Calculated properties

With r2SCAN with HSE06 band edges, we obtain for sulfur-site arsenic (As_S) in Zn3P2S8 in P-4n2, No. 118 (site 8i at 0.02 0.75 0.86) a zero-phonon transition energy for electron capture by the q = 0 defect of 2.01 eV, a reorganisation energy λ for electron capture by a centre of charge 0 of 0.57 eV, an average phonon energy ⟨ħω⟩ for electron trapping at a defect of charge 0 of 30 meV, a lower bound on the Huang–Rhys factor S for electron capture in charge state 0 of 18.8, a configuration-coordinate crossing-point barrier for electron capture by the 0 charge state of 0.91 eV and a PL peak position for radiative electron capture by the 0 charge state of 1.44 eV.